YIn2IO8 [Cmmm]
functional: r2SCAN
mean electron mass: 0.34 m_e

Ho2Te5O13 [P-1]
functional: r2SCAN+rVV10
mean electron mass: 1.30 m_e

orthorhombic Na₄AgBr₅ [Immm]
functional: r2SCAN+rVV10
mean electron mass: 0.36 m_e

orthorhombic K₂RuOF₄ [Pbam]
functional: r2SCAN
mean electron mass: 0.66 m_e

Bi2HfS5 [Cmcm]
functional: r2SCAN+rVV10
mean electron mass: 0.74 m_e

monoclinic YSc₂AlN₄ [C2/m], ε_biax = +2% in the (010) plane
functional: SCAN
mean electron mass: 0.34 m_e

InAlGa2Sb4 [I-4]
functional: PBEsol
remark: doubtful: the gap is so narrow that the bands may be inverted
mean electron mass: 0.02 m_e

B-Ta₂O₅ [C2/c], ε_biax = -1% in the (100) plane
functional: PBEsol
mean electron mass: 2.28 m_e

triclinic C₆H₆I₂N₂O [P1̄]
functional: r2SCAN+rVV10
mean electron mass: 3.90 m_e

hexagonal Lu₂CN₂O₂ [P6₃/mmc]
functional: WC
mean electron mass: 0.66 m_e

monoclinic NaCuAsO₄ [P2₁/c]
functional: r2SCAN
mean electron mass: 19.00 m_e

LiYPdGe [F-43m]
functional: PBEsol
mean electron mass: 0.39 m_e